Simulation summary

compound	symmetry	theory	result
PdNi<sub>2</sub>Si<sub>4</sub>	No. 166	DFT (r2SCAN)	unit cell volume (hexagonal axes) 284.9 Å³; number of formula units Z 3
Pb<sub>4</sub>GeS<sub>4</sub>Se	No. 160	DFT (PBEsol)	unit cell volume (hexagonal axes) 744.9 Å³; number of formula units Z 3
Li<sub>2</sub>Cr<sub>2</sub>SnO<sub>6</sub>	No. 64	r2SCAN+U	unit cell volume (44 atoms) 473.0 Å³; volume per atom 10.75 Å³
Cu<sub>2</sub>ZnSiSe<sub>4</sub> (copper zinc silicon selenide)	No. 31	DFT (r2SCAN)	unit cell volume 337.8 Å³; number of atoms in the cell 16; volume per atom 21.11 Å³
MgSc<sub>2</sub>Sn	No. 123	LAK	unit cell volume (4 atoms) 91.51 Å³; volume per atom 22.88 Å³
TlAg<sub>7</sub>Bi<sub>8</sub>F<sub>32</sub>	No. 123	r2SCAN0	unit cell volume (Z = 1) 736.8 Å³
ordered In<sub>0.75</sub>Ga<sub>0.25</sub>As<sub>0.75</sub>Sb<sub>0.25</sub>	No. 25	MACE-MPA-0 (machine-learned potential)	unit cell volume (8 atoms) 237.8 Å³; volume per atom 29.73 Å³
SrFeInO<sub>4</sub>	No. 160	r2SCAN+U	unit cell volume (hexagonal axes, 21 atoms) 308.9 Å³
Ti<sub>5</sub>Co<sub>6</sub>Ni	No. 71	DFT (PBEsol)	unit cell volume 290.3 Å³; number of formula units Z 2
Mn4Fe4Si7	I4/mmm	DFT (r2SCAN)	unit cell volume (60 atoms) 740.4 Å³
ordered Cd<sub>0.8</sub>Zn<sub>0.2</sub>S	No. 44	PET-MAD-S 1.6 (machine-learned potential)	unit cell volume (20 atoms) 481.5 Å³; volume per atom 24.08 Å³
TiSi<sub>2</sub>O<sub>6</sub>	No. 21	DFT-LDA	unit cell volume (Z = 2) 279.2 Å³; volume per atom 15.51 Å³
gamma-titanium aluminide	-	DFT-LDA	unit cell volume (2 atoms) 30.41 Å³
CoIrPAs	No. 25	DFT (r2SCAN)	unit cell volume (Z = 2) 114.1 Å³
zinc blende aluminum phosphide	No. 216	r2SCAN, at 300 K with vibrations	unit cell volume (Z = 4) 165.5 Å³
SrLiSn	No. 194	MACE-MPA-0 (machine-learned potential)	unit cell volume 347.5 Å³; number of formula units Z 4